Calculated properties

r²SCAN predicts that sternbergite (Fe₂AgS₃) (at 300 K) has a lattice thermal conductivity κL in the a direction of 1.8 W/m-K, a LTC along the b-axis of 1.4 W/m-K and a lattice thermal conductivity along the c axis of 0.63 W/m-K.

r²SCAN gives rhombohedral RuMg₃O₆ (space group R3̄, #148) (at 300 K) (remark: metallic, and in good metals electrons carry most of the heat; the lattice part leaves out scattering by electrons, so may be too high) a lattice thermal conductivity κL in the a direction of 3.5 W/m-K, a LTC along the b-axis of 3.5 W/m-K and a lattice thermal conductivity along the c axis of 3.0 W/m-K.

r²SCAN predicts that trigonal RuSnCaO₆ (space group P3̄1c, #163) (at 300 K) (remark: metallic, and in good metals electrons carry most of the heat; the lattice part leaves out scattering by electrons, so may be too high) has a lattice thermal conductivity of 4.5 W/m-K, an isotopically pure lattice thermal conductivity of 4.5 W/m-K, a lattice contribution to the thermal conductivity with 100 nm grains of 3.1 W/m-K, a lattice thermal diffusivity (D_lat) of 1.8 mm²/s, a volumetric heat capacity at constant volume of 2.44 MJ/(m³ K) and a heat-capacity-weighted relative anharmonic linewidth (% of phonon frequency) of 2.4.

r²SCAN gives trigonal BaSiTeO₆ (space group P3̄1c, #163) (at 600 K) a lattice thermal conductivity κL in the a direction of 5.0 W/m-K, a LTC along the b-axis of 5.0 W/m-K and a lattice thermal conductivity along the c axis of 2.4 W/m-K.

r²SCAN gives monoclinic Zn₂P₂S₇ (space group C2, #5) (at 300 K) a lattice thermal conductivity of 4.9 W/m-K, an isotopically pure lattice thermal conductivity of 5.0 W/m-K, a lattice contribution to the thermal conductivity with 100 nm grains of 2.5 W/m-K, a lattice thermal diffusivity (D_lat) of 3.0 mm²/s, a volumetric heat capacity at constant volume of 1.63 MJ/(m³ K) and a heat-capacity-weighted relative anharmonic linewidth (% of phonon frequency) of 1.9.

r²SCAN gives Sr5Ag2O8 (space group I4/mmm) (at 300 K) a lattice thermal conductivity κL in the a direction of 4.3 W/m-K, a LTC along the b-axis of 4.3 W/m-K and a lattice thermal conductivity along the c axis of 5.0 W/m-K.

r²SCAN gives triclinic MoLuO₄Cl (space group P1̄, #2) (at 600 K) a lattice thermal conductivity κL in the a direction of 1.4 W/m-K, a LTC along the b-axis of 1.6 W/m-K and a lattice thermal conductivity along the c axis of 1.5 W/m-K.

r²SCAN gives monoclinic VAgAsO₆ (space group C2/c, #15) (at 600 K) a lattice thermal conductivity κL in the a direction of 4.0 W/m-K, a LTC along the b-axis of 3.4 W/m-K and a lattice thermal conductivity along the c axis of 2.0 W/m-K.